* Co3VHf2 (R-3m): r2SCAN shear modulus μ 90.4 GPa, modulus of elasticity 236 GPa, transverse contraction ratio 0.30, mass per unit volume 11.7 g/cm3, hydrostatic bulk modulus 200 GPa, universal elastic anisotropy index 0.79
* KGe3As3 (Pnma): r2SCAN shear modulus μ 15 GPa, modulus of elasticity 36 GPa
* AlAuHo (Pnma): r2SCAN shear modulus μ 50.8 GPa, modulus of elasticity 131 GPa, transverse contraction ratio 0.29, mass per unit volume 10.6 g/cm3, hydrostatic bulk modulus 106 GPa, universal elastic anisotropy index 0.24
* TiNb2Ru5B2 (P4/mbm): r2SCAN shear modulus μ 157 GPa, modulus of elasticity 397 GPa, transverse contraction ratio 0.26, mass per unit volume 9.75 g/cm3, hydrostatic bulk modulus 279 GPa, universal elastic anisotropy index 0.04
* RuFeMnAs (F-43m): r2SCAN shear modulus μ 67.1 GPa, modulus of elasticity 179 GPa, transverse contraction ratio 0.33, mass per unit volume 9.26 g/cm3, hydrostatic bulk modulus 175 GPa, universal elastic anisotropy index 0.30
* Ru2Dy5Te2 (Cmcm): r2SCAN shear modulus μ 22 GPa, modulus of elasticity 60 GPa
* Al5Co2Y (Immm): r2SCAN shear modulus μ 53.0 GPa, modulus of elasticity 137 GPa, transverse contraction ratio 0.29, mass per unit volume 4.41 g/cm3, hydrostatic bulk modulus 106 GPa, universal elastic anisotropy index 0.43
* Ga2Pd6Mn (C2/m): r2SCAN shear modulus μ 34.7 GPa, modulus of elasticity 97.3 GPa, transverse contraction ratio 0.40, mass per unit volume 10.5 g/cm3, hydrostatic bulk modulus 164 GPa, universal elastic anisotropy index 3.1
* α-Fe2O3 (R-3c): r2SCAN+U shear modulus μ 93 GPa, modulus of elasticity 243 GPa [observed: shear modulus 92.8 GPa (hematite, 298 K), Young's modulus 275 GPa (hematite)]
* Ag3Zn2 (I4/mmm): r2SCAN shear modulus μ 22.8 GPa, modulus of elasticity 63.9 GPa, transverse contraction ratio 0.40, mass per unit volume 9.50 g/cm3, hydrostatic bulk modulus 105 GPa, universal elastic anisotropy index 15
* Mn4P6N12S (I-43m): r2SCAN shear modulus μ 70.0 GPa, modulus of elasticity 182 GPa, transverse contraction ratio 0.30, mass per unit volume 3.51 g/cm3, hydrostatic bulk modulus 153 GPa, universal elastic anisotropy index 0.34
* MnCo2O3 (Imm2): r2SCAN+U shear modulus μ 33 GPa, modulus of elasticity 91 GPa
* YK3F6 (P21/c): r2SCAN shear modulus μ 14.0 GPa, modulus of elasticity 37.1 GPa, transverse contraction ratio 0.32, mass per unit volume 2.88 g/cm3, hydrostatic bulk modulus 34.0 GPa, universal elastic anisotropy index 0.48
* WTiMg3N5 (Cm): r2SCAN shear modulus μ 148 GPa, modulus of elasticity 346 GPa
* antiperovskite InNd3N: r2SCAN shear modulus μ 56.8 GPa, modulus of elasticity 138 GPa, transverse contraction ratio 0.22, mass per unit volume 7.34 g/cm3, hydrostatic bulk modulus 80.9 GPa, universal elastic anisotropy index 0.05
* tetragonal CdP2: r2SCAN+rVV10 shear modulus μ 29 GPa, modulus of elasticity 77 GPa